Calculated properties

Q: What does r²SCAN+rVV10 give for Cu2CdGeTeSe3 (Cm)?
A: The net moment m per formula unit is 0.00 μB.

Q: What does r²SCAN+rVV10 give for potassium yttrium zinc telluride (KYZnTe3) (Cmcm)?
A: The magnetic moment is 0.00 μB per formula unit.